Computed values

Task: estimate the HSE06 hybrid DFT result for rhombohedral CsF6Na2Tl [R3, #146].
Answer: theoretical minimum direct band gap 5.38 eV, bandgap calculated with spin–orbit coupling (SOC) 5.28 eV and theoretical lowest direct energy gap with spin–orbit effects 5.35 eV